crystal; symmetry; method; result
tavorite-type vanadium fluorophosphate; -; r2SCAN+U; "3d orbital population per V atom (occupied states) 2.8; centre of gravity of the occupied V 3d states with respect to the top of the valence band -3.51 eV; 3p orbital population per P atom (occupied states) 1.0; centre of gravity of the occupied P 3p states with respect to the top of the valence band -5.81 eV; 2p orbital population per O atom (occupied states) 4.9; centre of gravity of the occupied O 2p states with respect to the top of the valence band -3.54 eV"
TiVCo2; P4/mmm; r²SCAN; "3d orbital population per Ti atom (occupied states) 3.0; normalized first moment of the occupied Ti 3d projected density of states about EF -2.27 eV; 3d orbital population per V atom (occupied states) 4.0; normalized first moment of the occupied V 3d projected density of states about EF -1.66 eV; 3d orbital population per Co atom (occupied states) 7.8; normalized first moment of the occupied Co 3d projected density of states about EF -2.37 eV"
CaScAu2; P4/mmm, no. 123; r²SCAN; "3d orbital population per Sc atom (occupied states) 1.9; normalized first moment of the occupied Sc 3d projected density of states about EF -2.47 eV; 5d orbital population per Au atom (occupied states) 9.7; normalized first moment of the occupied Au 5d projected density of states about EF -4.98 eV"
BaAs2O6; C2/c, no. 15; r²SCAN; "2p orbital population per O atom (occupied states) 5.0; centre of gravity of the occupied O 2p states with respect to the top of the valence band -2.39 eV"
TlInGe2Br8; P-1, no. 2; r2SCAN+rVV10; "6s orbital population per Tl atom (occupied states) 2.0; centre of gravity of the occupied Tl 6s states with respect to the top of the valence band -3.43 eV; 6p orbital population per Tl atom (occupied states) 0.8; 5s orbital population per In atom (occupied states) 0.9; centre of gravity of the occupied In 5s states with respect to the top of the valence band -6.05 eV; 5p orbital population per In atom (occupied states) 1.5"
LaPdAl2; Cmcm, no. 63; r²SCAN; "5d orbital population per La atom (occupied states) 2.1; normalized first moment of the occupied La 5d projected density of states about EF -1.93 eV; 4f orbital population per La atom (occupied states) 0.1; normalized first moment of the occupied La 4f projected density of states about EF -1.61 eV; 4d orbital population per Pd atom (occupied states) 9.2; normalized first moment of the occupied Pd 4d projected density of states about EF -3.94 eV"
Ba2Ag3InSb4; P-4m2, no. 115; r2SCAN+rVV10; "5p orbital population per In atom (occupied states) 2.1; 5s orbital population per Sb atom (occupied states) 1.7; normalized first moment of the occupied Sb 5s projected density of states about EF -9.55 eV; 5p orbital population per Sb atom (occupied states) 4.0; normalized first moment of the occupied Sb 5p projected density of states about EF -2.96 eV"
CuScSe2; C2/m; r²SCAN; "3d orbital population per Cu atom (occupied states) 9.8; centre of gravity of the occupied Cu 3d states with respect to the top of the valence band -2.35 eV; 3d orbital population per Sc atom (occupied states) 1.7; 4p orbital population per Se atom (occupied states) 4.8; centre of gravity of the occupied Se 4p states with respect to the top of the valence band -3.33 eV"
KIn5I6; C2/m, no. 12; r2SCAN+rVV10; "3p orbital population per K atom (occupied states) 6.0; centre of gravity of the occupied K 3p states with respect to the top of the valence band -14.05 eV; 5s orbital population per In atom (occupied states) 1.9; centre of gravity of the occupied In 5s states with respect to the top of the valence band -3.25 eV; 5p orbital population per In atom (occupied states) 1.0; 5p orbital population per I atom (occupied states) 5.3"
CuSbAsO6; C2/c, no. 15; r2SCAN+U; "4s orbital population per As atom (occupied states) 0.7; centre of gravity of the occupied As 4s states with respect to the top of the valence band -9.67 eV; 4p orbital population per As atom (occupied states) 1.1; centre of gravity of the occupied As 4p states with respect to the top of the valence band -5.54 eV; 2p orbital population per O atom (occupied states) 5.0; centre of gravity of the occupied O 2p states with respect to the top of the valence band -2.82 eV"
manganese aluminum oxide; Imma, no. 74; r2SCAN+U; "3d orbital population per Mn atom (occupied states) 5.2; centre of gravity of the occupied Mn 3d states with respect to the top of the valence band -2.90 eV; 3p orbital population per Al atom (occupied states) 0.7; centre of gravity of the occupied Al 3p states with respect to the top of the valence band -6.39 eV; 2p orbital population per O atom (occupied states) 5.2; centre of gravity of the occupied O 2p states with respect to the top of the valence band -5.20 eV"
Mg4W2O9; C2/c; r2SCAN+U; "5d orbital population per W atom (occupied states) 3.2; centre of gravity of the occupied W 5d states with respect to the top of the valence band -5.50 eV; 2p orbital population per O atom (occupied states) 5.2; centre of gravity of the occupied O 2p states with respect to the top of the valence band -4.65 eV"